Simulation summary

We ran r2SCAN+rVV10 on monoclinic Ge4Sc5Se14 (space group C2/m, #12) and found that its volume of the unit cell (46 atoms) is 1144 Å³. When vacancy-ordered double perovskite Cl6Cs2Sn is calculated with MACE-MPA-0 (machine-learned potential), the volume of the unit cell (36 atoms) is 1247 Å³.